Calculated properties

| compound | space group | functional | unit cell volume (Z = 1) [Å³] |
|---|---|---|---|
| Cu3Fe5S9 | P1 | DFT-r2SCAN | 321.5 |